## KTlI2 (P-6m2)
DFT (r2SCAN) results
net magnetic moment per formula unit: 0.00 μB

## Al2WO5 (P-1, No. 2)
hybrid DFT (HSE06) results
net magnetic moment per formula unit: 0.00 μB